{"compound": "Ti4GeB4N", "space_group": "P-6m2", "method": "r2SCAN", "ρ(300 K) for 8 nm × 8 nm wire from r2SCAN [micro-ohm cm]": 79.9}
{"compound": "tetragonal Nb2CaCs2O7", "space_group": "I4/mmm", "method": "r2SCAN shifted to the HSE06 gap", "real part of the refractive index at 589 nm with the electric field perpendicular to c": 2.09, "index of refraction for c-polarized light (589 nm)": 2.15}
{"compound": "orthorhombic Ga4IrRhY2", "space_group": "Amm2", "method": "r2SCAN", "elastic constant C44 [GPa]": 10.0, "elastic constant C55 [GPa]": 55.2, "elastic constant C66 [GPa]": 77.2}
{"compound": "monoclinic CaAsP", "space_group": "C2", "method": "r2SCAN", "average on-site force constant of Ca [N/m]": 73, "average on-site force constant of As [N/m]": 131, "average on-site force constant of P [N/m]": 138}
{"compound": "double perovskite DyBa2SbO6", "system": "antimony vacancy (V(Sb))", "method": "r2SCAN with HSE06 band edges", "number of unpaired spins in charge state +3": 2, "number of unpaired spins in charge state +2": 1, "number of unpaired spins in charge state 0": 1, "number of unpaired spins in charge state -1": 0.00, "number of unpaired spins in charge state -4": 1}
{"compound": "tetragonal Pd3Co4Fe", "space_group": "I4/mmm", "method": "PBEsol", "mean atomic volume [Å³ per atom]": 12.2}
{"compound": "tetragonal Co2ErB2(103)", "space_group": "I4/mmm", "system": "top layer Co, then B", "method": "r2SCAN", "mean in-plane tensile surface stress [N/m]": 1.7}
{"compound": "LaPt2InSi", "space_group": "P4/nmm", "method": "r2SCAN", "main component V_zz of the EFG tensor at La [×10²¹ V/m²]": 8.68, "quadrupole asymmetry parameter for lanthanum": 0.00, "magnitude of the La quadrupole coupling constant [MHz]": 43.2, "highest nuclear quadrupole resonance frequency of lanthanum [MHz]": 9.26, "main component V_zz of the EFG tensor at In [×10²¹ V/m²]": -5.37, "quadrupole asymmetry parameter for indium": 0.00}